DFT results

When Sr$_{2}$MgAg$_{3}$Sb$_{4}$ in P$\bar{4}$m2 is calculated with r2SCAN+rVV10, the states at the Fermi level per eV per atom of its element (Sr 4d) is 0.081, the states at the Fermi level per eV per atom of its element (Ag 4d) is 0.028, the states at the Fermi level per eV per atom of its element (Sb 5s) is 0.022 and the states at the Fermi level per eV per atom of its element (Sb 5p) is 0.18.
When Y6GeBi2Te3 in C2/m is calculated with r2SCAN+rVV10, the band centre from the Fermi level (filled shells, Bi 6s) is -11.44 eV, the electrons per atom (filled shells, Bi 6p) is 3.9, the band centre from the Fermi level (filled shells, Bi 6p) is -2.83 eV, the electrons per atom (filled shells, Te 5s) is 1.6, the band centre from the Fermi level (filled shells, Te 5s) is -12.57 eV and the electrons per atom (filled shells, Te 5p) is 4.6.
We ran r²SCAN on Ta$_{4}$C$_{5}$ in I4/m and found that its volume is 12.0 Å³ per atom.
When amorphous Si$_{0.6}$Y$_{0.4}$O$_{1.447}$N$_{0.236}$ is calculated with r²SCAN (remark: a learned potential made the glass), the formation energy is -2.978 eV/atom.
When Sc$_{2}$NiAs in Amm2 is calculated with r²SCAN, the lowest optical phonon at the zone centre (negative if imaginary) is 131.8 cm⁻¹.
We ran r²SCAN on a (0001)-oriented BaCu$_{2}$Ga surface in R$\bar{3}$m (outermost layer half a plane of Ba, subsurface Cu) and found that its surface energy is 0.76 J/m².
When orthorhombic Sc$_{2}$Te$_{3}$(001)/hexagonal AgAlO$_{2}$(10$\bar{1}$0) is calculated with r2SCAN+rVV10, the work of separation is 0.86 J/m², the shortest distance across is 1.99 Å and the interface dipole is 0.75 eV.
When Li3N in Pm-3m (+3% uniaxial strain along [001]) is calculated with r²SCAN, the energy relative to the unstrained cell is 3.551 meV/atom and the uniaxial stress, positive in tension is 3.360 GPa.
When n-type carriers in BaAlH$_{5}$ in Pna2$_{1}$ is calculated with r2SCAN+SOC, the Seebeck coefficient at 900 K (doping 1e+18 per cm³) is -768 μV/K, the Seebeck coefficient at 900 K (doping 1e+19 per cm³) is -570 μV/K, the Seebeck coefficient at 900 K (doping 1e+20 per cm³) is -372 μV/K and the Seebeck coefficient at 900 K (doping 1e+21 per cm³) is -178 μV/K.
We ran r2SCAN+rVV10 with HSE06 band edges on Au on Ag's site in AgAuCl4 in C2/c and found that its transition level above valence band (+1/0) is 0.49 eV and its transition level below conduction band (+1/0) is 1.28 eV.
We ran PBEsol on MgCd3HgSeTe4 in Cm and found that its volume is 32.8 Å³ per atom.
When the (110) surface of Nb in Im-3m (ending in Nb over Nb) is calculated with r²SCAN, the tensile surface stress averaged over directions is 2.6 N/m.
We ran r2SCAN+rVV10 on Rb2KBi2Cl9 in P321 and found that its formation energy is -1.71 eV per atom.
When Ti2Co3In in P-3m1 is calculated with r²SCAN, the mean Bader basin volume (Ti) is 9.9 Å³, the mean Bader basin volume (Co) is 15.3 Å³ and the mean Bader basin volume (In) is 16.4 Å³.
We ran r2SCAN with HSE06 band edges on a F-for-O substitution in MgZn$_{2}$(AsO$_{4}$)$_{2}$ in P2$_{1}$/c (at (0.28, 0.64, 0.46) on a 4e lattice site) and found that its transition level above valence band (+1/-1) is 3.49 eV and its transition level below conduction band (+1/-1) is 1.40 eV.
When Ca3Ag4Ga4 in Immm (no spin) is calculated with r²SCAN, the calculated band gap is 0.00 eV.
We ran HSE06 on Lu$_{2}$SnN in R$\bar{3}$m and found that its calculated band gap is 0.00 eV.
When MnTaO4 in P21/c is calculated with r²SCAN, the density is 7.49 g/cm³, the energy above competing phases is 27 meV/atom and the cohesive energy is 6.40 eV/atom.
When YSnOS2 in P4/nmm is calculated with r2SCAN+rVV10, the nearest neighbours (Y–O) is 2.21 Å and the nearest neighbours (Sn–S) is 2.41 Å.
We ran r2SCAN shifted to the HSE06 gap on RbTlBe$_{2}$F$_{8}$ in C2/m and found that its onset of direct absorption at 1 per μm is 5.39 eV, its calculated onset above band gap is 0.11 eV, its onset of direct absorption at 10 per μm is 6.03 eV, its direct absorption at 589 nm is 0.00 per μm and its efficiency of an ideal solar cell 0.5 μm thick by direct absorption is 0.0 %.
When B$_{2}$SO$_{6}$ in Ibam is calculated with r²SCAN, the shear modulus is 56.7 GPa, the Young's modulus is 138 GPa, the Poisson ratio is 0.22, the density is 2.86 g/cm³, the hydrostatic bulk modulus is 76.6 GPa and the universal anisotropy index is 1.6.
When Ca$_{6}$PtP$_{2}$ in P$\bar{6}$2m is calculated with r2SCAN+rVV10, the wavelength (dip in reflectance) is 460 nm and the reflectance (dip in reflectance) is 27 %.
We ran r²SCAN on FeVTe$_{2}$ in P$\bar{3}$m1 and found that its shear modulus is 30 GPa and its Young's modulus is 78 GPa.
When a Se monovacancy in FeSe$_{2}$ in Pa$\bar{3}$ is calculated with r2SCAN with HSE06 band edges, the unpaired electrons (charge +1) is 3 and the unpaired electrons (charge 0) is 0.00.